Ge(110)/PdCu interface / r2SCAN with HSE06 band edges (remark: this method failed its lab check) / n-type barrier height 0.65 eV / p-type barrier height 0.00 eV
Sc5Ir4Ag (P4/mmm) / r²SCAN / ε″ (interband, 0.5 eV) 61 / ε″ (interband, 0.75 eV) 67 / ε″ (interband, 1 eV) 67 / ε″ (interband, 1.25 eV) 41 / ε″ (interband, 1.5 eV) 25 / ε″ (interband, 2 eV) 12
Pbam Bi2Al4O9(001) on I41/amd BaCu2O2(001) / r2SCAN+rVV10 with HSE06 band edges / valence-band offset (Bi2Al4O9 minus BaCu2O2) -2.46 eV / conduction-band offset (Bi2Al4O9 minus BaCu2O2) -1.18 eV
SnPbO3 (R3) / PBEsol / formation enthalpy -1.25 eV per atom
Eu2GeO5 (C2/c) / r²SCAN / formation enthalpy -2.71 eV per atom
chalcopyrite BeSiAs2, Cr on the Be site / r2SCAN with HSE06 band edges / zero-phonon line (ZPL) for electron capture at q = +1 1.17 eV / Franck–Condon relaxation energy on electron trapping by the +1 charge state 0.11 eV / mean phonon energy Eph for capture of an electron by the +1 charge state 36 meV / HR factor S, lower limit (e⁻ capture, charge state +1) 3.1 / classical barrier for nonradiative electron capture in the +1 charge state 2.55 eV / peak emission energy Eem for electron capture at charge +1 (if radiative) 1.06 eV
CrCo2Ir (Cmcm) / r²SCAN / Fermi-level density of states 0.58 per eV per atom
Ba2ZnF6 (I4/mmm), Er on the Ba site / r2SCAN with HSE06 band edges (remark: 4f levels left out) / transition level ε(+/-) measured from the VBM 5.38 eV / transition level ε(+/-) measured down from the CBM 1.96 eV